{"compound": "Ta4Cr3WN4", "space_group": "I4mm", "method": "PBEsol+DMFT", "electronic heat capacity coefficient γ [mJ/(mol K²)]": 10.82}
{"compound": "SrYGa", "space_group": "Cmcm", "method": "r²SCAN", "energy above hull [meV/atom]": 83, "cohesive energy [eV/atom]": 3.34, "states at Fermi level [per eV per atom]": 0.62, "unenhanced Sommerfeld coefficient [mJ/(mol K²)]": 4.41, "density [g/cm³]": 3.98}
{"compound": "SrCaPt2Ga2", "space_group": "P-3m1", "method": "r²SCAN", "energy above hull [meV/atom]": 36, "cohesive energy [eV/atom]": 4.40, "states at Fermi level [per eV per atom]": 0.54, "unenhanced Sommerfeld coefficient [mJ/(mol K²)]": 7.62, "density [g/cm³]": 8.11, "formation energy with spin-orbit coupling [eV/atom]": -0.898}
{"compound": "Y4Pt2O", "space_group": "P2_1/m", "method": "r²SCAN", "energy above hull [meV/atom]": 71, "cohesive energy [eV/atom]": 6.06, "states at Fermi level [per eV per atom]": 0.69, "unenhanced Sommerfeld coefficient [mJ/(mol K²)]": 11.34, "density [g/cm³]": 7.72, "formation energy with spin-orbit coupling [eV/atom]": -1.663}
{"compound": "ZrPd5Ga2", "space_group": "I4/mmm", "method": "r²SCAN", "energy above hull [meV/atom]": 24, "cohesive energy [eV/atom]": 4.71, "states at Fermi level [per eV per atom]": 0.31, "unenhanced Sommerfeld coefficient [mJ/(mol K²)]": 5.84, "density [g/cm³]": 10.41}
{"compound": "K4NaPa3S8", "space_group": "R-3m", "method": "r2SCAN+rVV10", "energy above hull [meV/atom]": 35, "cohesive energy [eV/atom]": 4.88, "states at Fermi level [per eV per atom]": 0.37, "unenhanced Sommerfeld coefficient [mJ/(mol K²)]": 13.9, "density [g/cm³]": 4.47, "formation energy with spin-orbit coupling [eV/atom]": -1.749}
{"compound": "Hf3GeO8", "space_group": "I-42m", "method": "r2SCAN+rVV10, harmonic, at constant volume", "harmonic heat capacity at 298 K by r2SCAN [J/(mol K)]": 218}
{"compound": "Mg2Cd2SeTe3", "space_group": "Fmm2", "method": "PET-OMAD-S (machine-learned potential)", "lowest optical phonon at the zone centre (negative if imaginary) [cm⁻¹]": 38.00, "mean linear thermal expansion coefficient at 300 K [10⁻⁶/K]": 2.494, "mean Grüneisen parameter at 300 K": 0.237, "heat capacity at constant pressure at 300 K [J/(mol K)]": 190.96, "entropy at 298.15 K [J/(mol K)]": 342.32}
{"compound": "Ba2GeSbAs", "space_group": "P2_1/m", "method": "r2SCAN+rVV10", "energy above hull [meV/atom]": 70, "cohesive energy [eV/atom]": 3.85, "states at Fermi level [per eV per atom]": 0.11, "unenhanced Sommerfeld coefficient [mJ/(mol K²)]": 1.25, "density [g/cm³]": 5.08, "formation energy with spin-orbit coupling [eV/atom]": -0.979}
{"compound": "NbWCN", "space_group": "Pm", "method": "PBEsol+DMFT", "electronic heat capacity coefficient γ [mJ/(mol K²)]": 1.136}
{"compound": "Ti2VB6", "space_group": "P6/mmm", "method": "r²SCAN", "energy above hull [meV/atom]": 8, "cohesive energy [eV/atom]": 6.68, "states at Fermi level [per eV per atom]": 0.27, "unenhanced Sommerfeld coefficient [mJ/(mol K²)]": 5.76, "density [g/cm³]": 4.73}
{"compound": "Hg2Mn3O8", "space_group": "C2/m", "method": "r2SCAN+U", "vibrational entropy (50 K) [J/(mol K)]": 25, "vibrational entropy (100 K) [J/(mol K)]": 70, "vibrational entropy (200 K) [J/(mol K)]": 165, "vibrational entropy (298 K) [J/(mol K)]": 252, "vibrational entropy (600 K) [J/(mol K)]": 445, "vibrational entropy (1000 K) [J/(mol K)]": 602}
{"compound": "La3Ir2Zn", "space_group": "Pnma", "method": "r²SCAN", "energy above hull [meV/atom]": 24, "cohesive energy [eV/atom]": 5.25, "states at Fermi level [per eV per atom]": 0.80, "unenhanced Sommerfeld coefficient [mJ/(mol K²)]": 11.22, "density [g/cm³]": 9.43, "formation energy with spin-orbit coupling [eV/atom]": -0.644}
{"compound": "Ca2VO4", "space_group": "I4/mmm", "method": "PBEsol+DMFT", "electronic heat capacity coefficient γ [mJ/(mol K²)]": 29.050}
{"compound": "Ga8BiAs7", "space_group": "F-43m", "method": "r²SCAN", "vibrational entropy (50 K) [J/(mol K)]": 66, "vibrational entropy (100 K) [J/(mol K)]": 189, "vibrational entropy (200 K) [J/(mol K)]": 398, "vibrational entropy (298 K) [J/(mol K)]": 542, "vibrational entropy (600 K) [J/(mol K)]": 811, "vibrational entropy (1000 K) [J/(mol K)]": 1013}
{"compound": "Fe2Ni5Zn", "space_group": "I4/mmm", "method": "r²SCAN", "energy above hull [meV/atom]": 55, "cohesive energy [eV/atom]": 4.36, "states at Fermi level [per eV per atom]": 0.65, "unenhanced Sommerfeld coefficient [mJ/(mol K²)]": 12.16, "density [g/cm³]": 8.80}
{"compound": "Ti2GeC MAX phase", "method": "r²SCAN", "vibrational entropy (50 K) [J/(mol K)]": 4.8, "vibrational entropy (100 K) [J/(mol K)]": 20.4, "vibrational entropy (200 K) [J/(mol K)]": 54.8, "vibrational entropy (298 K) [J/(mol K)]": 84.0, "vibrational entropy (600 K) [J/(mol K)]": 145.2, "vibrational entropy (1000 K) [J/(mol K)]": 194.0}
{"compound": "AlIrF6", "space_group": "R-3", "method": "PET-OMAD-S (machine-learned potential)", "mean linear thermal expansion coefficient at 300 K [10⁻⁶/K]": 16.52, "mean Grüneisen parameter at 300 K": 0.688, "heat capacity at constant pressure at 300 K [J/(mol K)]": 157.84, "entropy at 298.15 K [J/(mol K)]": 160.40}
{"compound": "V2CrIr9", "space_group": "P4/mmm", "method": "PBEsol+DMFT", "electronic heat capacity coefficient γ [mJ/(mol K²)]": 43.06}
{"compound": "NiAg3Au12", "space_group": "P4/mmm", "method": "r²SCAN", "energy above hull [meV/atom]": 29, "cohesive energy [eV/atom]": 3.41, "states at Fermi level [per eV per atom]": 0.32, "unenhanced Sommerfeld coefficient [mJ/(mol K²)]": 12.0, "density [g/cm³]": 16.73, "formation energy with spin-orbit coupling [eV/atom]": -0.020}
{"compound": "Pd6Pt2Sn", "space_group": "C2/m", "method": "r²SCAN", "energy above hull [meV/atom]": 17, "cohesive energy [eV/atom]": 4.59, "states at Fermi level [per eV per atom]": 0.99, "unenhanced Sommerfeld coefficient [mJ/(mol K²)]": 21.06, "density [g/cm³]": 13.71, "formation energy with spin-orbit coupling [eV/atom]": -0.226}
{"compound": "Ti3Ta2Rh", "space_group": "Cmmm", "method": "r²SCAN", "energy above hull [meV/atom]": 95, "cohesive energy [eV/atom]": 6.14, "states at Fermi level [per eV per atom]": 1.08, "unenhanced Sommerfeld coefficient [mJ/(mol K²)]": 15.24, "density [g/cm³]": 10.28, "formation energy with spin-orbit coupling [eV/atom]": -0.247}
{"compound": "WCo2", "space_group": "Immm", "method": "PBEsol+DMFT", "electronic heat capacity coefficient γ [mJ/(mol K²)]": 15.447}
{"compound": "PtSn4 IMC", "method": "r²SCAN", "volume change on forming from the elements [%]": -4.62, "heat of formation [kJ/mol]": -154.90, "energy above competing phases [kJ/mol]": -3.75, "Young's modulus [GPa]": 93.900, "bulk modulus [GPa]": 70.3, "shear modulus [GPa]": 36.7}